We ran G0W0 from r²SCAN on GeSe2 (Fdd2) (start: r²SCAN, carriers: electrons) and found that its electron mass by G0W0, in the lightest direction is 1.36 mₑ, its electron mass by G0W0, in the heaviest direction is 2.51 mₑ, its assured density-of-states mass of the electrons by G0W0 is 2.33 mₑ, its complexity factor of the electrons by G0W0 is 1.4 and its assured complexity factor of the electrons by G0W0 is 1.4.